LaAg3Al2 (space group P6/mmm) | GGA-PBEsol | superconducting coherence length in the clean limit 259 nm | λ × mean-squared phonon energy 130 meV² | Fermi-surface variation of the superconducting energy gap Δ 53 % | clean-limit London penetration depth 59 nm | logarithmically averaged phonon energy ħω_log 9.0 meV
WH (tungsten monohydride) (space group P6_3/mmc) | GGA-PBEsol | superconducting coherence length in the clean limit 1007 nm | λ × mean-squared phonon energy 827 meV² | clean-limit London penetration depth 46 nm | logarithmically averaged phonon energy ħω_log 22.0 meV